Sn₂Ge₄SiC [Fmm2] by r²SCAN (remark: doubtful: the cell and its end members may not have kept one structure) -> mixing energy relative to SnGe₂C and SnGe₂Si in the Pmm2 structure -26.77 meV/atom